rSCAN predicts that TiMo (space group Cmmm) has a mean density of states in a window of roughly ±0.2 eV centred on EF of 1.105 states/eV per atom and an average Fermi velocity of 4.681 10⁵ m/s.